Crystal  Symmetry  Theory  Remark  Photon energy hν at the 1 per micron onset of direct absorption [eV]  Computed absorption onset relative to the band gap [eV]  Photon energy hν at the 10 per micron onset of direct absorption [eV]  Direct-transition absorption coefficient α(589 nm) [per μm]  Maximum theoretical PV efficiency for a 0.5-micrometer-thick absorber (direct absorption only) [%]
UCl₃F  C2/m  r2SCAN+rVV10 shifted to the HSE06 gap  -  3.16  0.07  5.06  0.00  2.9
TeSO₅  P1̄  r2SCAN+rVV10 shifted to the HSE06 gap  -  5.04  0.08  5.15  0.00  0.0
Cs₂SO₄  Pnma  r2SCAN shifted to the HSE06 gap  -  8.01  0.99  8.14  0.00  0.0
K₂Ag₂HfS₄  C222  r2SCAN+rVV10 shifted to the HSE06 gap  -  3.34  0.52  3.99  0.00  1.6
NaSnO(AsO4)  C2/c  r2SCAN shifted to the HSE06 gap  -  4.61  0.44  5.61  0.00  0.0
Rb2GdInO4  P-3m1  r2SCAN shifted to the HSE06 gap  -  3.81  0.30  4.67  0.00  0.4
Er2OS2  P21/c  r2SCAN shifted to the HSE06 gap  4f levels left out  3.76  0.12  4.17  0.00  0.4
Sr₂V₃O₉  Cc  r2SCAN+U shifted to the HSE06 gap  -  4.03  0.92  4.59  0.00  0.7
C11H6ClO3P  P-1  r2SCAN+rVV10 shifted to the HSE06 gap  -  3.39  0.04  3.44  0.00  1.8
Mg₂NiWO₆  R3  r2SCAN+U shifted to the HSE06 gap  -  4.19  0.06  4.37  0.00  0.0
BaCaVF₇  P2₁/c  r2SCAN+U shifted to the HSE06 gap  -  6.52  2.83  7.89  0.00  0.1
CaMg30ZnO32  P4/mmm  r2SCAN shifted to the HSE06 gap  -  6.36  0.17  6.86  0.00  0.0
Cs4GeO4  P-1  r2SCAN shifted to the HSE06 gap  -  4.24  0.51  5.51  0.00  0.0
Rb₂AgYCl₆  P2₁/c  r2SCAN+rVV10 shifted to the HSE06 gap  -  5.65  0.36  5.73  0.00  0.0
CaAl2Si6O16·5H2O  P21  r2SCAN shifted to the HSE06 gap  -  7.73  0.64  8.87  0.00  0.0
RbAuO₂  Cmcm  r2SCAN shifted to the HSE06 gap  -  4.37  1.09  4.63  0.00  0.1
C₃H₁₂N₁₂O₂  P1̄  r2SCAN+rVV10 shifted to the HSE06 gap  -  4.56  0.03  4.69  0.00  0.0
LiTbS2  R-3m  r2SCAN shifted to the HSE06 gap  4f levels left out  3.87  1.07  3.91  0.00  0.1
C₂H₁₄F₄O₅SZr  P1̄  r2SCAN+rVV10 shifted to the HSE06 gap  -  6.38  0.05  6.43  0.00  0.0
Nd2(C3H2O6)3·6H2O  R32  r2SCAN+rVV10 shifted to the HSE06 gap  4f levels left out  5.86  0.02  7.11  0.00  0.0
Li₅AsS₄Br₂  Amm2  r2SCAN shifted to the HSE06 gap  -  3.57  0.35  3.96  0.00  1.2
Al2O3  Pna21  r2SCAN shifted to the HSE06 gap  -  7.08  0.08  8.24  0.00  0.0
Sr5Si2N6  C2/m  r2SCAN shifted to the HSE06 gap  -  3.18  0.18  4.00  0.00  2.8
C₅H₅Cl₂N₃  Iba2  r2SCAN+rVV10 shifted to the HSE06 gap  -  3.82  0.16  3.88  0.00  0.2